Calculated properties

Crystal; Symmetry; System; Method; Result
AlAu₃; Pm3̄m, no. 221; -; GGA-PBEsol; lowest optical phonon at the zone centre (negative if imaginary) 47.56 cm⁻¹
HgSiF₆; R3̄, no. 148; on the lattice of HgGeF6; PBEsol+D3; lowest optical phonon at the zone centre (negative if imaginary) 108.2 cm⁻¹
Pd2RhAl; P4/mmm; -; PET-OMat-S (machine-learned potential); lowest optical phonon at the zone centre (negative if imaginary) 121.3 cm⁻¹
In₄NAs₂Sb; R3m, no. 160; -; r²SCAN; lowest optical phonon at the zone centre (negative if imaginary) 30.30 cm⁻¹
Sn₄Ge₇Si; P3m1, no. 156; -3% biaxial strain in the (0001) plane; GGA-PBEsol; lowest optical phonon at the zone centre (negative if imaginary) 23.00 cm⁻¹
Mg5S3Se2; Cm; +2.4% biaxial strain in the (001) plane; GGA-PBEsol; "lowest optical phonon at the zone centre (negative if imaginary) 68.44 cm⁻¹; mean electronic relative permittivity 4.430; long-wavelength refractive index (mean over directions) 2.105"
GeS₂; I4₁/amd, no. 141; -; GGA-PBEsol; lowest optical phonon at the zone centre (negative if imaginary) -191.1 cm⁻¹
AcZn₂PN₄; I4̄2m, no. 121; -; GGA-PBEsol; "lowest optical phonon at the zone centre (negative if imaginary) 145.6 cm⁻¹; mean electronic relative permittivity 6.773; long-wavelength refractive index (mean over directions) 2.603; birefringence (extraordinary less ordinary index) -0.114"
Ta3Tl; P4/mmm; at 4.5 GPa; LDA; lowest optical phonon at the zone centre (negative if imaginary) 113.7 cm⁻¹
Cd₅HgS₆; P31m, no. 157; -; r²SCAN; "lowest optical phonon at the zone centre (negative if imaginary) 35.57 cm⁻¹; mean lattice thermal conductivity at 300 K 3.419 W/(m K); lattice thermal conductivity along the c axis at 300 K 3.826 W/(m K)"
CuZn₅Ga₄; R3̄m, no. 166; -; GGA-PBEsol; lowest optical phonon at the zone centre (negative if imaginary) 21.96 cm⁻¹
ordered Ge₁.₅Si₁.₅C; Cm, no. 8; -; GGA-PBEsol; lowest optical phonon at the zone centre (negative if imaginary) 72.61 cm⁻¹
omega-Nb; P6/mmm, no. 191; +1.5% uniaxial strain along [1-100]; GGA-PBEsol; lowest optical phonon at the zone centre (negative if imaginary) -170.9 cm⁻¹
CaAu₄Sb₂; R3̄m, no. 166; -; PET-MAD-S 1.6 (machine-learned potential); lowest optical phonon at the zone centre (negative if imaginary) -36.18 cm⁻¹
HP-LaPdSn; -; +4.5% uniaxial strain along [11-20], other dimensions held; CHGNet 0.3.0 (machine-learned potential); lowest optical phonon at the zone centre (negative if imaginary) 18.74 cm⁻¹
ordered Mg₀.₅Zn₀.₅SnAs₂; Pc, no. 7; on the lattice of MgZnGe2As4; HSE; lowest optical phonon at the zone centre (negative if imaginary) 33.45 cm⁻¹